Computed values

Compound  Space group  Method  Remark  net moment m per formula unit [μB]
Sc₃CoPd₄SbTe₃  No. 160  DFT (r2SCAN)  the magnetic order is undecided  1.93
Ti7Ga  Fm-3m  DFT (r2SCAN)  -  0.00
lead manganese titanium oxide PbMnTiO₄  No. 107  rev-vdW-DF2  another spin order may be lower  3.00
Al2SbAsO6  R3  rev-vdW-DF2  -  0.00
barium tantalum oxide BaTaO₃  No. 221  r2SCAN+rVV10  -  0.00
PbSb2O6-type CaSb₂O₆  -  DFT (r2SCAN)  -  0.00
rock-salt CrN  -  DFT (LDA)  not the ground state  1.26
MnSe2  Pa-3  revPBE  other calculations of this phase find no net moment  1.06